First-principles data

V<sub>3</sub>TeCl<sub>7</sub> (space group P3m1, #156)
functional: r2SCAN+U+rVV10
electron DOS mass m<sub>de</sub>: 19 m_e
effective density of states in the conduction band at 300 K: 2.1e+21 cm⁻³
CB1–CB2 separation within the CBM spin channel: 0.00 eV
valence-band hole effective mass: 49 m_e
hole DOS effective mass: 22 m_e
effective density of states at the valence band edge at 300 K: 2.6e+21 cm⁻³

neodymium tantalate (space group P2/c, #13)
functional: DFT-r2SCAN
electron DOS mass m<sub>de</sub>: 2.5 m_e
effective density of states in the conduction band at 300 K: 9.6e+19 cm⁻³
energy difference between the first and second conduction bands: 0.18 eV
valence-band hole effective mass: 2.1 m_e
hole DOS effective mass: 2.2 m_e
effective density of states at the valence band edge at 300 K: 8.1e+19 cm⁻³

RbBa2SbO5 (space group Immm)
functional: DFT-r2SCAN
electron DOS mass m<sub>de</sub>: 0.48 m_e
effective density of states in the conduction band at 300 K: 8.2e+18 cm⁻³
energy difference between the first and second conduction bands: 1.46 eV
valence-band hole effective mass: 3.4 m_e
hole DOS effective mass: 4.6 m_e
effective density of states at the valence band edge at 300 K: 2.5e+20 cm⁻³

NpTa<sub>3</sub>O<sub>10</sub> (space group Fddd, #70)
functional: DFT-r2SCAN
electron DOS mass m<sub>de</sub>: 21 m_e
effective density of states in the conduction band at 300 K: 2.4e+21 cm⁻³
CB1–CB2 separation within the CBM spin channel: 0.00 eV
hole DOS effective mass: 33 m_e
effective density of states at the valence band edge at 300 K: 4.8e+21 cm⁻³
ΔE to next VB (same spin): 0.00 eV

Hf<sub>2</sub>WO<sub>4</sub>(PO<sub>4</sub>)<sub>2</sub> (space group Pbcn, #60)
functional: DFT-r2SCAN
electron DOS mass m<sub>de</sub>: 7.3 m_e
effective density of states in the conduction band at 300 K: 5e+20 cm⁻³
energy difference between the first and second conduction bands: 0.00 eV
valence-band hole effective mass: 13 m_e
hole DOS effective mass: 10 m_e
effective density of states at the valence band edge at 300 K: 7.9e+20 cm⁻³

Ba<sub>5</sub>As<sub>4</sub> (space group Cmce, #64)
functional: r2SCAN+rVV10
electron DOS mass m<sub>de</sub>: 7.3 m_e
effective density of states in the conduction band at 300 K: 5e+20 cm⁻³
energy difference between the first and second conduction bands: 0.00 eV
valence-band hole effective mass: 0.77 m_e
hole DOS effective mass: 0.92 m_e
effective density of states at the valence band edge at 300 K: 2.2e+19 cm⁻³

FrPb<sub>2</sub>Cl<sub>5</sub> (space group I4/mcm, #140)
functional: r2SCAN+rVV10
electron DOS mass m<sub>de</sub>: 1.7 m_e
effective density of states in the conduction band at 300 K: 5.4e+19 cm⁻³
energy difference between the first and second conduction bands: 0.00 eV
valence-band hole effective mass: 3.1 m_e
hole DOS effective mass: 11 m_e
effective density of states at the valence band edge at 300 K: 8.6e+20 cm⁻³

Cr<sub>3</sub>B<sub>7</sub>O<sub>13</sub>F (space group F-43c, #219)
functional: r2SCAN+U
electron DOS mass m<sub>de</sub>: 21 m_e
effective density of states in the conduction band at 300 K: 2.5e+21 cm⁻³
CB1–CB2 separation within the CBM spin channel: 0.00 eV
hole DOS effective mass: 33 m_e
effective density of states at the valence band edge at 300 K: 4.8e+21 cm⁻³
ΔE to next VB (same spin): 0.00 eV

Sr2PbNiO5 (space group Cmc21)
functional: r2SCAN+U
electron DOS mass m<sub>de</sub>: 0.41 m_e
effective density of states in the conduction band at 300 K: 6.5e+18 cm⁻³
CB1–CB2 separation within the CBM spin channel: 0.74 eV
valence-band hole effective mass: 3.7 m_e
hole DOS effective mass: 5.5 m_e
effective density of states at the valence band edge at 300 K: 3.2e+20 cm⁻³

BaAg<sub>2</sub>SiSe<sub>2</sub>S<sub>2</sub> (space group C2, #5)
functional: r2SCAN+rVV10
electron DOS mass m<sub>de</sub>: 0.22 m_e
effective density of states in the conduction band at 300 K: 2.7e+18 cm⁻³
energy difference between the first and second conduction bands: 1.72 eV
valence-band hole effective mass: 0.48 m_e
hole DOS effective mass: 0.48 m_e
effective density of states at the valence band edge at 300 K: 8.5e+18 cm⁻³

Na<sub>6</sub>BaO<sub>4</sub> (space group P4<sub>2</sub>/nmc, #137)
functional: DFT-r2SCAN
electron DOS mass m<sub>de</sub>: 0.42 m_e
effective density of states in the conduction band at 300 K: 6.8e+18 cm⁻³
energy difference between the first and second conduction bands: 2.00 eV
valence-band hole effective mass: 4.7 m_e
hole DOS effective mass: 8.0 m_e
effective density of states at the valence band edge at 300 K: 5.6e+20 cm⁻³

Zn<sub>2</sub>Sc<sub>2</sub>O<sub>5</sub> (space group R3m, #160)
functional: DFT-r2SCAN
electron DOS mass m<sub>de</sub>: 2.5 m_e
effective density of states in the conduction band at 300 K: 1e+20 cm⁻³
energy difference between the first and second conduction bands: 1.20 eV
valence-band hole effective mass: 2.1 m_e
hole DOS effective mass: 4.3 m_e
effective density of states at the valence band edge at 300 K: 2.2e+20 cm⁻³

CsMoSbO<sub>6</sub> (space group Ima2, #46)
functional: DFT-r2SCAN
electron DOS mass m<sub>de</sub>: 6.4 m_e
effective density of states in the conduction band at 300 K: 4e+20 cm⁻³
energy difference between the first and second conduction bands: 0.23 eV
valence-band hole effective mass: 3.0 m_e
hole DOS effective mass: 4.4 m_e
effective density of states at the valence band edge at 300 K: 2.3e+20 cm⁻³

K<sub>3</sub>Tl<sub>3</sub>MgBr<sub>8</sub> (space group R-3m, #166)
functional: r2SCAN+rVV10
electron DOS mass m<sub>de</sub>: 2.7 m_e
effective density of states in the conduction band at 300 K: 1.1e+20 cm⁻³
energy difference between the first and second conduction bands: 0.00 eV
valence-band hole effective mass: 1.1 m_e
hole DOS effective mass: 1.2 m_e
effective density of states at the valence band edge at 300 K: 3.2e+19 cm⁻³

K<sub>2</sub>TlAsBr<sub>6</sub> (space group R3, #146)
functional: r2SCAN+rVV10
electron DOS mass m<sub>de</sub>: 1.4 m_e
effective density of states in the conduction band at 300 K: 4.3e+19 cm⁻³
energy difference between the first and second conduction bands: 0.00 eV
valence-band hole effective mass: 0.30 m_e
hole DOS effective mass: 0.28 m_e
effective density of states at the valence band edge at 300 K: 3.8e+18 cm⁻³

NaBaBiZrO6 (space group F-43m)
functional: DFT-r2SCAN
electron DOS mass m<sub>de</sub>: 0.74 m_e
effective density of states in the conduction band at 300 K: 1.6e+19 cm⁻³
energy difference between the first and second conduction bands: 3.46 eV
valence-band hole effective mass: 2.1 m_e
hole DOS effective mass: 8.7 m_e
effective density of states at the valence band edge at 300 K: 6.4e+20 cm⁻³